Crystal; Space group; Functional; Result
Ba8Mg2InSn; I4/mmm, no. 139; PET-MAD-S 1.6 (machine-learned potential); volume of the conventional unit cell (24 atoms) 1164 Å³
VRu2Ga; Fm-3m; LDA; volume of the conventional unit cell (Z = 4) 206.3 Å³